PbBe2ZnSe4 (Pm)
functional: HSE06
remark: without LO-TO splitting
maximum zone-center phonon frequency (no LO-TO splitting): 493 cm-1